First-principles data

Cs$_{3}$IBr$_{2}$ (P$\bar{3}$m1, no. 164) | r²SCAN+rVV10 | energy above hull: 44 meV/atom | cohesive energy: 3.05 eV/atom | density: 3.79 g/cm³ | formation energy with spin-orbit coupling: -1.924 eV/atom
TiMo$_{2}$Te$_{6}$ (C2/m, no. 12) | r²SCAN+rVV10 | volume: 26.5 Å³/atom
Cu$_{2}$CaF$_{8}$ (I422, no. 97) | r2SCAN meta-GGA | shear modulus: 7.0 GPa | Young's modulus: 19.8 GPa | Poisson ratio: 0.42 | density: 3.66 g/cm³ | hydrostatic bulk modulus: 38.4 GPa | universal anisotropy index: 13
NaKS (Pnma, no. 62), manganese substitutional on sodium (MnNa) | r²SCAN with HSE06 band edges (remark: further charges may be stable) | unpaired electrons (charge +1): 5 | unpaired electrons (charge 0): 4
MnNiCu14 (Amm2) | r2SCAN meta-GGA | net moment: 0.00 μB/atom
SnCu$_{4}$Mg$_{3}$ (I4/mmm, no. 139) | r²SCAN+SOC | energy of formation: -0.05 eV/atom
KSrHgSb (F-43m) | DFT (PBEsol) | volume: 31.8 Å³/atom
NbU$_{2}$ (I4/mmm, no. 139) | MACE-MPA-0 (machine-learned potential) (remark: without LO-TO splitting) | top optical phonon: 159 cm-1
AgPt$_{3}$Ba$_{2}$Si$_{4}$ (P$\bar{4}$m2, no. 115) | r2SCAN meta-GGA | unscreened plasma energy of free electrons: 4.20 eV | least unscreened plasma energy over polarisations: 2.79 eV | lowest plasmon: 12.50 eV | plasmonic quality −ε1/ε2 at 633 nm: 0.64 | sunlight absorbed by an opaque piece: 39 % | daylight through a 10 nm film: 39 %
Si2C (I-4m2), neutral Si vacancy (next to 4 C), 54-atom cell, Si-rich | DFT (PBEsol) | defect formation energy: 3.25 eV
LiLa2TcO6 (P21/c) | r2SCAN meta-GGA | energy above hull: 0.0 meV/atom | cohesive energy: 6.12 eV/atom | density: 6.42 g/cm³
Hf4Mn2In5 (P2/m) | r2SCAN meta-GGA | elastic constant (C11): 148 GPa | elastic constant (C12): 62.0 GPa | elastic constant (C13): 54.8 GPa | elastic constant (C22): 150 GPa | elastic constant (C23): 59.9 GPa | elastic constant (C33): 179 GPa
NbSc$_{2}$Ba$_{3}$O$_{9}$ (P$\bar{3}$m1, no. 164) | r2SCAN meta-GGA | net moment: 0.07 μB/atom
Ga$_{2}$Mg$_{2}$CaN$_{4}$ (Cm, no. 8), holes in the valence band | HSE06+SOC | Seebeck coefficient at 900 K (doping 1e+18 per cm³): 840 μV/K | Seebeck coefficient at 900 K (doping 1e+19 per cm³): 642 μV/K | Seebeck coefficient at 900 K (doping 1e+20 per cm³): 444 μV/K | Seebeck coefficient at 900 K (doping 1e+21 per cm³): 248 μV/K
Nb6V (C2/m) | DFT (PBEsol) | lowest optical phonon at the zone centre (negative if imaginary): 93.22 cm⁻¹
Rh$_{4}$Ba$_{3}$Sb$_{4}$ (Immm, no. 71) | r²SCAN+rVV10 | mean Bader basin volume (Ba): 26.0 Å³ | mean Bader basin volume (Rh): 24.0 Å³ | mean Bader basin volume (Sb): 27.6 Å³
HfZrSn4 (Amm2) | r2SCAN meta-GGA | reflectance (450 nm): 55 % | reflectance (550 nm): 55 % | reflectance (633 nm): 55 % | reflectance (650 nm): 56 %
Pt$_{2}$Sc (C2/m, no. 12) | r2SCAN meta-GGA | shear modulus: 75.7 GPa | Young's modulus: 200 GPa | Poisson ratio: 0.32 | density: 14.7 g/cm³ | hydrostatic bulk modulus: 184 GPa | universal anisotropy index: 0.49
IrMnCrTi (F$\bar{4}$3m, no. 216) | r2SCAN meta-GGA | absorption of a small sphere in water (400 to 700 nm): 9.7 μm²/μm³ | absorption of a small sphere in water (700 to 1350 nm): 2.6 μm²/μm³
Ce$_{3}$Tl$_{4}$S$_{8}$ (R$\bar{3}$m, no. 166) | r²SCAN+rVV10 | energy above hull: 133 meV/atom | cohesive energy: 4.44 eV/atom | density: 5.42 g/cm³ | formation energy with spin-orbit coupling: -1.271 eV/atom
RuGa2 (Fddd), holes | r²SCAN+SOC (remark: The undoped crystal's own electrons and holes change the coefficient by 10 μV/K or more up to 10¹⁹ per cm³ at 600 K and up to 10¹⁹ at 900 K, and the second set's often at heavier doping and lower temperature too. Those values hang on the gap, and on giving electrons and holes the same relaxation time. HSE06 gives these bands a gap of 0.59 eV) | highest power factor over relaxation time (300 K): 3.5 ×10¹⁰ W/(m K² s) | highest power factor over relaxation time (600 K): 16 ×10¹⁰ W/(m K² s) | highest power factor over relaxation time (900 K): 47 ×10¹⁰ W/(m K² s)
Ni$_{2}$PtFe$_{2}$Mn (C2/m, no. 12) | r²SCAN-L (remark: doubtful: it includes the strain energy of another functional's geometry) | energy of formation: -0.12 eV/atom
C13H12Cl2N2OZn (P-1) | r²SCAN+rVV10 | mean electron mass: 16.00 m_e
HgPb$_{3}$S$_{2}$Te$_{2}$ (P3m1, no. 156) | OFR2 | energy of formation: -0.30 eV/atom
K3GaSe3 (C2/m) | r²SCAN+rVV10 | energy above hull: 0.0 meV/atom | cohesive energy: 3.25 eV/atom | density: 3.19 g/cm³
K2Sn2W3O12 (I213) | r2SCAN meta-GGA | density: 4.62 g/cm³ | energy above competing phases: 54 meV/atom | cohesive energy: 5.62 eV/atom
NbGdO$_{4}$ (I4$_{1}$/a, no. 88) | r2SCAN meta-GGA | electron density of states mass: 9.9 m_e | effective density of conduction states at 300 K: 7.8e+20 per cm³ | distance to the next conduction band of its spin: 0.02 eV | hole mass: 3.1 m_e | hole density of states mass: 5.9 m_e | effective density of valence states at 300 K: 3.6e+20 per cm³
NbSc$_{2}$Si$_{2}$ (P4/mbm, no. 127) | r2SCAN meta-GGA | volume: 17.9 Å³/atom
Au3In2 (P-3m1) | r2SCAN meta-GGA | net moment: 0.00 μB/atom
Zn$_{5}$Cd$_{2}$S$_{7}$ (R3m, no. 160) | r2SCAN meta-GGA (remark: without LO-TO splitting) | top optical phonon: 346 cm-1
WNb$_{3}$O$_{8}$ (Pm$\bar{3}$m, no. 221) | DFT (PBEsol) | volume: 10.0 Å³/atom
W$_{5}$Ta (Cmmm, no. 65) | r2SCAN meta-GGA | density: 18.81 g/cm³ | energy above competing phases: -6 meV/atom | cohesive energy: 8.04 eV/atom | states at Fermi level: 0.34 per eV per atom